DFT results

compound; symmetry; method; result
tetragonal SiS2; I-42d; PBE; unit cell volume (Z = 4) 277.2 Å³
Pb1 S3 Se2 Zn4; I4mm, #107; PBEsol; "volume of the unit cell 402.9 Å³; number of atoms in the cell 20"